DFT results

r2SCAN+U run on Sr3Fe2TiO9 (P4/mmm) finished: net magnetic moment = 0.53 μB per atom
DFT-PBEsol run on Ba-Ni-Li compound BaNi3Li2 (P6/mmm), at the lattice parameters of BaNi3Zn2 finished: net magnetic moment = 0.00 μB per atom